Computed values

[r²SCAN+D4] Ac4N3 in No. 166: bulk modulus K = 68 GPa
[PBEsol] MoPtCu in No. 187: bulk modulus K = 263 GPa
[r2SCAN] Ni5SiB in No. 123: bulk modulus K = 243 GPa
[r2SCAN] FeAuO in No. 8: bulk modulus K = 58 GPa
[r2SCAN] La4Pt5Au2 in No. 10: bulk modulus K = 93 GPa
[r²SCAN+D3] Ca3Fe2Si3O12 in No. 230: bulk modulus K = 158 GPa [measured: bulk modulus 157 GPa (andradite garnet, adiabatic)]
[PBEsol, Reuss's bound at 300 K, on the crystal relaxed again in that] rock salt NaBr: bulk modulus K = 18 GPa [measured: bulk modulus 19.47 GPa (NaCl structure, ultrasonic)]
[PBEsol] MnPtNi2 in No. 123: bulk modulus K = 213 GPa
[r2SCAN] CaMgRh2Ge2 in No. 164: bulk modulus K = 84 GPa
[EAM (force field)] Pd4PtNi5 in No. 12: bulk modulus K = 166 GPa
[PET-MAD-S 1.6 (machine-learned potential)] CdAl8 in No. 139: bulk modulus K = 82 GPa
[r2SCAN] Sr2YIrO6 in Fm-3m: bulk modulus K = 155 GPa
[r2SCAN] KCdN3O6 in No. 146: bulk modulus K = 36 GPa
[r²SCAN+rVV10] Bi2GeO5 in Cmc21: bulk modulus K = 80 GPa
[r2SCAN] TiNbIr2 in No. 123: bulk modulus K = 261 GPa
[r2SCAN] La2TiRh3As4 in No. 115: bulk modulus K = 128 GPa
[r2SCAN] Ti5In2C3 in No. 166: bulk modulus K = 151 GPa
[PBEsol] SrCaMg4Al2Sn2 in Amm2: bulk modulus K = 44 GPa
[r²SCAN+rVV10] NiAu2Sb6 in No. 162: bulk modulus K = 84 GPa
[r²SCAN+U] orthorhombic CaVO3 in No. 62: bulk modulus K = 186 GPa
[r2SCAN] Cs2PbTa6Cl18 in No. 148: bulk modulus K = 22 GPa
[r²SCAN+rVV10] Ca4NH5 in No. 71: bulk modulus K = 46 GPa
[r2SCAN] chalcopyrite CuGaSe2, pressure: 0.5 GPa: bulk modulus K = 72 GPa [measured: CuGaSe2 (chalcopyrite, I-42d) at ambient pressure: bulk modulus 71 GPa]
[r²SCAN+rVV10] C2H12F6N2O6P2U2 in No. 2: bulk modulus K = 40 GPa